First-principles data

With r2SCAN+U, we obtain for Ni$_{2}$Ca$_{3}$O$_{6}$ (space group I4/mmm) a states at the Fermi level of 0.18 per eV per atom.
With DFT (r2SCAN), we obtain for BaFe$_{2}$IrO$_{8}$ (001) (space group P$\bar{1}$) (O-terminated, with FeO beneath) a work function of 5.68 eV.
Calculations on Au$_{4}$Ag$_{2}$Sr (space group I4/mmm) with DFT (r2SCAN) yield an interband ε2 (0.5 eV) of 19, an interband ε2 (0.75 eV) of 26, an interband ε2 (1 eV) of 20, an interband ε2 (1.25 eV) of 29, an interband ε2 (1.5 eV) of 31 and an interband ε2 (2 eV) of 15.
Calculations on Pt$_{4}$MoTi$_{5}$ (space group P4/mmm) with DFT (r2SCAN) yield a density of 11.8 g/cm³.
Calculations on Sn$_{2}$RhCa (space group Cmcm) with DFT (r2SCAN) yield an electron phonon coupling lambda of 0.29, a three lowest branches share of lambda of 24 %, a superconducting temperature of 0.00 K, a superconducting temperature anisotropic of 0.00 K, a Sommerfeld coefficient with phonon enhancement of 4.3 mJ/(K² mol of formula units) and a states of both spins at Fermi level of 0.35 per eV per atom.
With DFT (r2SCAN), we obtain for Sn$_{6}$Rh$_{4}$Mg (space group I$\bar{4}$2m) a resistivity times mean free path along worst axis of 53.9 ×10⁻¹⁶ Ω m².
Calculations on an O-site vacancy (V$_{\mathrm{O}}$) in monoclinic ZrO$_{2}$ (space group P2$_{1}$/c) with hybrid DFT (HSE06) (remark: shallow levels aren't counted) yield a highest stable charge of 2 e and a lowest stable charge of -1 e.
Calculations on CrLiPO$_{4}$ (space group P2$_{1}$/m) with hybrid DFT (HSE06) yield a sizes of the largest moments within atomic spheres (Cr) of 3.12 μB.